DFT results

BaMnSnSb in Cmcm
functional: MACE-MPA-0 (machine-learned potential)
cell volume V (Z = 4): 466.0 Å³

Mg2In2S2Se3 in P-3m1
functional: HSE06+D3
cell volume V (Z = 1): 219.5 Å³

TiAgAuGa in P4/nmm
functional: r2SCAN meta-GGA
cell volume V: 135.0 Å³
number of formula units Z: 2

RhNiAgIn3 in Amm2
functional: r2SCAN meta-GGA
cell volume V: 205.1 Å³
number of formula units Z: 2
volume per atom: 17.09 Å³

TiTaNi2Al4 in Pmm2
functional: HSE06 hybrid DFT
cell volume V (8 atoms): 114.3 Å³

AlSiO2(BO3) in P-1
functional: r2SCAN+rVV10
cell volume V: 157.1 Å³
number of atoms in the cell: 16

Ta2Co3Ni3Al4 in I4/mmm
functional: r2SCAN meta-GGA
cell volume V (24 atoms): 294.7 Å³
volume per atom: 12.28 Å³

Ti4Al2O in P-3m1
functional: r2SCAN meta-GGA
cell volume V (7 atoms): 102.2 Å³

Cr3CoP4 in Pm
functional: r2SCAN meta-GGA
cell volume V: 105.0 Å³
number of formula units Z: 1
volume per atom: 13.13 Å³

MoCo2Ni in Fmmm
functional: DFT (PBEsol)
cell volume V: 180.0 Å³
number of atoms in the cell: 16
volume per atom: 11.25 Å³

Sc2NbN3 in P-3m1
functional: r2SCAN meta-GGA
cell volume V (6 atoms): 66.18 Å³

AlWO5 in C2221
functional: HSE06+D3
cell volume V: 1221 Å³
number of formula units Z: 16